Compound & Symmetry & Theory & Maximum over directions of the lattice thermal conductivity (LTC) at room temperature using r²SCAN with a dispersion correction [W m⁻¹ K⁻¹] \\
\hline
ilmenite-type LiNbO$_{3}$ & R$\bar{3}$ & r2SCAN meta-GGA & 3.21 \\